Simulation summary

1. Magnéli phase V9O17(1-11), top layer 2 O (out of VO3), then a half layer of O, VO (out of V2O), V, V2O, O, 2 O, O, VO2 (out of VO3) and V: DFT-r2SCAN vacuum work function 5.47 eV
2. intermetallic FeAuZn6 (space group P4/mmm, no. 123): DFT-r2SCAN G-modulus 34.5 GPa, elastic modulus (E) 94.3 GPa, Poisson ratio 0.36, calculated density 9.56 g/cc, hydrostatic bulk modulus 116 GPa, Ranganathan–Ostoja-Starzewski anisotropy index 2.3
3. WOs3 (space group P63/mmc), (0001) surface, slab: large: RPBE N adsorption energy (RPBE) -1.34 eV, O adsorption energy (RPBE) -0.66 eV, ΔE_N* − ΔE_O* (RPBE) -0.68 eV
4. lithium silver indium sulfide (LiAgIn2S4) (space group I-4, no. 82): DFT-r2SCAN electron effective mass m_n* (density of states) 0.23 m_0, N_C (300 K) 2.8e+18 cm⁻³, energy distance from the lowest conduction band to the next 1.78 eV, effective mass (holes) 1.4 m_0, m*_DOS,h 3.9 m_0, valence band effective density of states N_v at 300 K 1.9e+20 cm⁻³
5. tin oxide (SnO2) (space group Pbcn, no. 60): G0W0 with spin-orbit coupling calculated band gap 3.57 eV [experimental value: SnO2 (rutile, P42/mnm): band gap 3.7 eV]
6. lanthanum gold indium telluride (La2AuInTe5) (space group Cmc2_1, no. 36): r²SCAN+rVV10 indium 5s band centre (filled states only, valence band top at zero) -6.04 eV, occupation n_5p per In atom 1.8, occupation n_5s per Te atom 1.7, tellurium 5s band centre (filled states only, valence band top at zero) -10.99 eV, occupation n_5p per Te atom 4.4, tellurium 5p band centre (filled states only, valence band top at zero) -2.41 eV
7. Ca2NaSbCl8 (space group P2/m, no. 10): r²SCAN+rVV10 shifted to the HSE06 gap static refractive index n(0) 1.86, electronic contribution to the dielectric constant 3.47, real refractive index (589 nm) 1.93, long-wavelength birefringence 0.027, refractive-index anisotropy at 589 nm 0.026, Abbe no. 18
8. magnesium zinc telluride (Mg2ZnTe3) (space group Cc, no. 9), (010) face, d_slab = 20.1 Å: DFT-HSE06 CBM depth below vacuum 3.23 eV